At the HSE06 level, CuMgCoF6 (space group C2/c) shows a calculated energy gap of 3.25 eV. According to SevenNet-l3i5 (machine-learned potential), Ba2MgIn3 (space group Cm) (+1.5% biaxial strain in the (001) plane) has a minimum optical phonon frequency ω_min at the Γ point (imaginary modes negative) of 45.75 cm^-1.